Task: estimate the r2SCAN+rVV10 result for SrCa2Cu2 (Cmc21).
Answer: volume-normalized absorption cross section of a small nanosphere in water (400–700 nm) 49 μm²/μm³ and volume-normalized absorption cross section of a small nanosphere in water (700–1350 nm) 5.3 μm²/μm³

Task: estimate the r²SCAN result for La$_{2}$Co$_{5}$Zn$_{12}$ (R$\bar{3}$m, #166).
Answer: plasma frequency 3.00 eV, root mean square (RMS) electron velocity on the Fermi surface 3.67 ×10⁵ m/s, resistivity–mean free path product (ρλ) 24.9 ×10⁻¹⁶ Ω m², smallest intraband plasma frequency 2.83 eV, highest plasma frequency ω$_{p}$ in any direction 3.33 eV and resistivity scaling figure of merit ρλ for the best axis 22.2 ×10⁻¹⁶ Ω m²

Task: estimate the r2SCAN+rVV10 result for Ba$_{2}$BiInSe$_{5}$ (Cmc2$_{1}$, #36).
Answer: theoretical bandgap 1.4 eV
In the lab, it shows an optical gap of 1.4 eV (powder, 298 K, diffuse reflectance).

Q: What does r²SCAN give for ordered Pd$_{7}$In$_{0.5}$Al$_{0.5}$ (P4/mmm, #123)?
A: The heat of formation is -0.3 eV/atom.